When Hf<sub>2</sub>TaC<sub>3</sub> (space group C2/m, monoclinic) is calculated with DFT (PBEsol), the volume of the conventional unit cell (12 atoms) is 141.7 Å³ and the volume per atom is 11.80 Å³.

When Ni<sub>2</sub>BC (space group P-1, triclinic) is calculated with DFT (PBEsol), the volume of the conventional unit cell (Z = 2) is 66.06 Å³.